Computed values

## LiNiUSe3 (space group P21/m)
DFT-r2SCAN results
enthalpy of formation: -1.17 eV atom⁻¹

## Zr2CO (space group C2/c)
DFT-r2SCAN results
plasma frequency ωp: 4.93 eV
root-mean-square Fermi velocity: 6.29 ×10⁵ m/s
product of resistivity and mean free path: 13.9 ×10⁻¹⁶ Ω m²
lowest free-carrier plasma energy: 3.20 eV
ħω_p (max): 6.09 eV
resistivity–mean free path product along the best axis: 10.0 ×10⁻¹⁶ Ω m²

## ThNF (space group R-3m)
PET-MAD-S 1.6 (machine-learned potential) results
enthalpy of formation: -3.18 eV atom⁻¹

## IrRhBaO6 (space group P312), at a temperature of 300 K
DFT-r2SCAN results
median velocity of phonons carrying heat along the best-conducting direction: 1.8 km/s
median τph (heat carriers, highest-κ direction): 5.3 ps